First-principles data

- K3Tl2RhO6 in C2/m: DFT-r2SCAN theoretical smallest direct gap including spin–orbit coupling (SOC) 1.17 eV
- BaSrGaGe in Amm2, no. 38: PET-OMat-S (machine-learned potential) V/N 33.1 Å^3/atom
- monoclinic Tm2CuB4O10 in P2_1/c, at 600 K: DFT-r2SCAN 50% quantile of the κ$_{L}$-weighted phonon frequency distribution for a 100 nm grain size 86 cm^-1, 90% quantile of the κ$_{L}$-weighted phonon frequency distribution for a 100 nm grain size 822 cm^-1
- K2PbCuF8 in P-1: DFT-r2SCAN E$_{hull}$ 56 meV atom⁻¹, cohesive energy 3.66 eV/atom, ρ 4.06 g/cm3, DFT+SOC formation energy -2.348 eV/atom
- AgSbSe$_{2}$ in C2/c, no. 15: r²SCAN+rVV10 shifted to the HSE06 gap theoretical energy difference ΔE (absorption onset minus band gap) 0.26 eV, optical absorption edge at 10 μm⁻¹ (direct transitions only) 2.04 eV, linear absorption coefficient (direct transitions, 589 nm) 14 per μm, η$_{max}$ of an ideal 0.5 μm thick solar cell (direct transitions only) 23.9 %
- SrNi$_{2}$Si in Pmmn, no. 59, (100) slab, film 6.0 angstroms in thickness: HSE12s WF 3.20 eV
- KSrMnBr$_{5}$ in C2/c, no. 15: r²SCAN+U+rVV10 magnitude of the Sr quadrupole coupling constant 38.4 MHz, Sr NQR frequency ν$_{NQR}$ (highest line) 6.37 MHz, zz component of the Mn electric-field-gradient tensor in its principal axis system 1.32 ×10²¹ V/m², electric field gradient asymmetry η at the manganese nucleus 0.69, magnitude of the Mn quadrupole coupling constant 10.6 MHz, Mn NQR frequency ν$_{NQR}$ (highest line) 2.94 MHz
- Cd$_{3}$ZnS$_{4}$ in P$\bar{4}$3m, no. 215: perturbation theory (r²SCAN) electronic contribution to the dielectric constant as entered in AMSET 5.5
- CaBiSe$_{3}$ in C2/m, no. 12, with the lattice vectors of BaBiSe$_{3}$: DD-PBE0+SOC theoretical minimum direct band gap 1.241 eV
- FrCuCl$_{3}$ in C2/c, no. 15: r²SCAN+rVV10 E$_{hull}$ 0.0 meV atom⁻¹, ρ 4.79 g/cm3, DFT+SOC formation energy -1.450 eV/atom
- Ba4SiI4 in C2/m: DFT-HSE06 theoretical VBM–CBM gap 0.78 eV
- vertical SnS/MoSe$_{2}$ heterostructure of monolayers: r²SCAN+rVV10 binding energy per unit area 19.64 meV Å⁻², separation between the two sheets 3.367 angstrom, interface dipole (ID) -0.076 eV
- HfCu$_{2}$Ga$_{3}$ in Cmmm, no. 65: DFT-r2SCAN optical reflectivity R at 450 nm 53 %, optical reflectivity R at 550 nm 55 %, optical reflectivity R at 633 nm 54 %, optical reflectivity R at 650 nm 53 %
- Rb$_{2}$Ni$_{2}$TeO$_{6}$ in C2/m, no. 12, at 300 kelvin: r²SCAN+U frequency below which phonons contribute 50% of κ$_{L}$ 65 cm^-1, frequency below which phonons contribute 90% of κ$_{L}$ 212 cm^-1
- PN2Br5 in P1: r²SCAN+D3(BJ) heat of formation -0.41 eV/atom
- ScGe2GaSeS4 in Cm, on the lattice of ScGe2SbSeS4: DFT-PBEsol (remark: doubtful) mean electronic dielectric constant ε$_{∞}$ 16.90, directionally averaged long-wavelength refractive index 4.111
- Ba$_{3}$VO$_{5}$ in I4/mcm, no. 140: r²SCAN+U heat of formation -2.94 eV/atom
- monoclinic Ba1 Co1 O8 Te2 in C2/m: r²SCAN+U mean Co spin magnetic moment including the spin polarization it induces 3 μ_B
- Cs8AuI4Cl3 in R-3m: r²SCAN+rVV10 E$_{hull}$ 58 meV atom⁻¹, cohesive energy 3.00 eV/atom, ρ 3.98 g/cm3, DFT+SOC formation energy -1.747 eV/atom
- Hf$_{2}$CoSb in P2$_{1}$/m, no. 11: DFT-r2SCAN PDOS(E$_{F}$) of hafnium 5d orbitals per eV per atom of Hf 0.56, PDOS(E$_{F}$) of cobalt 3d orbitals per eV per atom of Co 0.54, PDOS(E$_{F}$) of antimony 5s orbitals per eV per atom of Sb 0.009, PDOS(E$_{F}$) of antimony 5p orbitals per eV per atom of Sb 0.15
- NiPd$_{2}$Te$_{6}$ in C2/m, no. 12: r²SCAN+rVV10 density of states at the Fermi level with spin-orbit coupling 0.49 per eV per atom
- Sc$_{2}$NiCu$_{3}$ in R$\bar{3}$m, no. 166: DFT-r2SCAN density of electronic states at ε$_{F}$ 0.65 per eV per atom
- Y6S5 in C2/m, (001) surface, ending in half a plane of S over 3 Y: DFT-r2SCAN displacement of surface sulfur atoms away from the middle of the slab -0.04 angstrom
- Am in Fm$\bar{3}$m, no. 225: DFT-r2SCAN elastic constant C$_{11}$ 33.2 GPa, elastic constant C$_{12}$ 18.6 GPa, elastic constant C$_{44}$ 23.1 GPa
- Li7MnN4 in P42/nmc: DFT-r2SCAN magnitude of the N quadrupole coupling constant 1.28 MHz, N NQR frequency ν$_{NQR}$ (highest line) 1.13 MHz
- MgCo in Fd$\bar{3}$m, no. 227, (311) slab: DFT-r2SCAN surface energy γ 1.42 J m⁻²
- NaCaNpBr$_{6}$ in P$\bar{3}$1c, no. 163: r²SCAN+rVV10 effective DOS N$_{v}$ (T = 300 K) 1.1e+21 cm⁻³, valence-band separation E$_{v1}$ − E$_{v2}$ within the VBM spin channel 0.00 eV, energy offset to the valence-band maximum of the other spin channel 1.81 eV
- Nb$_{6}$SbTe in Pm$\bar{3}$, no. 200, (111) slab, outermost layer 3 Nb, subsurface Te and, on the other side, outermost layer Sb, subsurface 3 Nb: DFT-r2SCAN mean surface energy γ 2.09 J m⁻², mean direction-averaged surface stress (tensile positive) 1.5 N/m
- Hf$_{2}$Ru$_{5}$GaB$_{2}$ in P4/mbm, no. 127: DFT-r2SCAN optical reflectivity R at 450 nm 47 %, optical reflectivity R at 550 nm 44 %, optical reflectivity R at 633 nm 44 %, optical reflectivity R at 650 nm 44 %
- BaTa$_{8}$O$_{14}$ in Pbam, no. 55: DFT-r2SCAN barium 5p occupation number per atom 5.9, barium 5p band centre (filled states only, valence band top at zero) -13.15 eV, tantalum 5d occupation number per atom 3.0, tantalum 5d band centre (filled states only, valence band top at zero) -3.80 eV, oxygen 2p occupation number per atom 4.9, oxygen 2p band centre (filled states only, valence band top at zero) -5.43 eV
- V2WFe in Pmma: DFT-r2SCAN colour parameter L* 81, CIELAB a* 2, CIELAB b* 2, C* (CIELAB color) 3
- CuV$_{2}$O$_{6}$ in Cmce, no. 64: r²SCAN+rVV10 elastic shear modulus 49 GPa, elastic modulus (E) 117 GPa